Simulation summary

compound	symmetry	method	result
rhombohedral CdS	R3m	r2SCAN+rVV10	C11 86.4 GPa; C12 54.9 GPa; C13 47.4 GPa; C33 94.8 GPa; C44 13.8 GPa; C14 2.6 GPa
monoclinic La5B2O2N4	C2/m	r²SCAN	C11 271 GPa; C12 87.7 GPa; C13 86.0 GPa; C22 212 GPa; C23 73.9 GPa; C33 250 GPa
NiPdGe	P4/nmm	r²SCAN	C11 220 GPa; C12 157 GPa; C13 136 GPa; C33 305 GPa; C44 57.4 GPa; C66 83.7 GPa
orthorhombic ZrIrGa2	Cmcm	r²SCAN	C11 257 GPa; C12 113 GPa; C13 152 GPa; C22 296 GPa; C23 98.2 GPa; C33 195 GPa
orthorhombic TaRhCu	Imm2	r²SCAN	C44 124 GPa; C55 60.6 GPa; C66 135 GPa
Pt2AgZn6	C2/m	r²SCAN	C11 179 GPa; C12 134 GPa; C13 100 GPa; C22 170 GPa; C23 122 GPa; C33 184 GPa
monoclinic Ba2CaSnS4	P2/m	r2SCAN+rVV10	C46 14.6 GPa
Co3Si	Fm-3m	r²SCAN	C11 302 GPa; C12 187 GPa; C44 149 GPa
orthorhombic Ba5NbN4F2	Amm2	r²SCAN	C11 99.9 GPa; C12 48.7 GPa; C13 39.3 GPa; C22 77.3 GPa; C23 36.3 GPa; C33 117 GPa
monoclinic MnFe7(PO4)8	Pm	r2SCAN+U	C46 2.2 GPa
monoclinic C12H10CoN6O6	P2_1/c	r2SCAN+rVV10	C44 6.4 GPa; C55 36.2 GPa; C66 0.8 GPa; C15 -9.8 GPa; C25 6.8 GPa; C35 -2.6 GPa
orthorhombic ordered Ba1.5Ca1.5Ag2	Amm2	r²SCAN	C11 32.9 GPa; C12 21.3 GPa; C13 22.6 GPa; C22 40.6 GPa; C23 13.9 GPa; C33 32.3 GPa
orthorhombic Ni5ZnB2	Immm	r²SCAN	C44 86.9 GPa; C55 129 GPa; C66 107 GPa
Y8As3PS4	R-3m	r²SCAN	C11 165 GPa; C12 44.3 GPa; C13 59.2 GPa; C33 143 GPa; C44 76.0 GPa; C14 -21.6 GPa
tetragonal Ta6CrRh	I4/mmm	r²SCAN	C11 340 GPa; C12 179 GPa; C13 168 GPa; C33 308 GPa; C44 91.5 GPa; C66 82.7 GPa
triclinic Cu3(AsO4)2	P-1	r²SCAN	C45 -9.9 GPa; C46 10.4 GPa; C56 -17.1 GPa